DFT results

Sr₃Cu₃(PO₄)₄ (No. 15) by HSE06 → largest unsigned sphere-projected magnetic moment among copper sites 0.78 μ_B